Computed values

Calculations on BaB2O4 in Pbcn with r²SCAN yield a B/G of 2.16, a speed of longitudinal sound waves of 5.34 km s⁻¹, a shear wave velocity of 2.85 km s⁻¹, an average sound velocity of 3.19 km s⁻¹, a ΘD of 393 K and a κ_min of 1.1 W/(m K). Calculations on N1 P3 V5 in No. 193 with r²SCAN (remark: metallic, and in good metals electrons carry most of the heat) yield a B/G of 1.93, a speed of longitudinal sound waves of 7.63 km s⁻¹, a shear wave velocity of 4.22 km s⁻¹, an average sound velocity of 4.71 km s⁻¹, a ΘD of 623 K and a κ_min of 1.8 W/(m K). Calculations on C₄H₅ON₂Br in No. 2 with r2SCAN+rVV10 yield a B/G of 2.29, a speed of longitudinal sound waves of 3.07 km s⁻¹, a shear wave velocity of 1.61 km s⁻¹, an average sound velocity of 1.81 km s⁻¹, a ΘD of 244 K and a κ_min of 0.72 W/(m K). With r²SCAN, we obtain for Sc2Mg3 in P4/mmm (remark: metallic, and in good metals electrons carry most of the heat) a B/G of 1.66, a speed of longitudinal sound waves of 6.14 km s⁻¹, a shear wave velocity of 3.55 km s⁻¹, an average sound velocity of 3.94 km s⁻¹, a ΘD of 412 K and a κ_min of 0.91 W/(m K). With r2SCAN+rVV10, we obtain for Mo1 Te2 in No. 187 a B/G of 1.78, a speed of longitudinal sound waves of 2.98 km s⁻¹, a shear wave velocity of 1.69 km s⁻¹, an average sound velocity of 1.87 km s⁻¹, a ΘD of 188 K and a κ_min of 0.40 W/(m K). Calculations on Gd3NbO7 in Pnma with r²SCAN yield a B/G of 1.80, a speed of longitudinal sound waves of 5.60 km s⁻¹, a shear wave velocity of 3.16 km s⁻¹, an average sound velocity of 3.52 km s⁻¹, a ΘD of 438 K and a κ_min of 1.2 W/(m K). Calculations on TiW in Pmmn with r²SCAN yield a B/G of 2.70, a speed of longitudinal sound waves of 4.92 km s⁻¹, a shear wave velocity of 2.45 km s⁻¹, an average sound velocity of 2.75 km s⁻¹, a ΘD of 324 K and a κ_min of 0.85 W/(m K). With r²SCAN, we obtain for Ca1 Pd4 Sb2 Zn1 in No. 166 (remark: metallic, and in good metals electrons carry most of the heat) a B/G of 3.82, a speed of longitudinal sound waves of 3.54 km s⁻¹, a shear wave velocity of 1.56 km s⁻¹, an average sound velocity of 1.76 km s⁻¹, a ΘD of 196 K and a κ_min of 0.52 W/(m K). With r²SCAN, we obtain for Au4 Hf1 In1 in No. 12 (remark: metallic, and in good metals electrons carry most of the heat) a B/G of 3.26, a speed of longitudinal sound waves of 3.42 km s⁻¹, a shear wave velocity of 1.60 km s⁻¹, an average sound velocity of 1.80 km s⁻¹, a ΘD of 201 K and a κ_min of 0.52 W/(m K). With r²SCAN, we obtain for Y4Ga2S in C2/m (remark: metallic, and in good metals electrons carry most of the heat) a B/G of 1.61, a speed of longitudinal sound waves of 4.97 km s⁻¹, a shear wave velocity of 2.90 km s⁻¹, an average sound velocity of 3.21 km s⁻¹, a ΘD of 329 K and a κ_min of 0.71 W/(m K). With r²SCAN, we obtain for Ge1 In1 Pd1 Pt4 in No. 123 (remark: metallic, and in good metals electrons carry most of the heat) a B/G of 2.99, a speed of longitudinal sound waves of 4.31 km s⁻¹, a shear wave velocity of 2.08 km s⁻¹, an average sound velocity of 2.33 km s⁻¹, a ΘD of 274 K and a κ_min of 0.73 W/(m K). With r2SCAN+U, we obtain for CoMnAlO4 in P4122 a B/G of 2.52, a speed of longitudinal sound waves of 7.84 km s⁻¹, a shear wave velocity of 3.99 km s⁻¹, an average sound velocity of 4.47 km s⁻¹, a ΘD of 621 K and a κ_min of 1.9 W/(m K).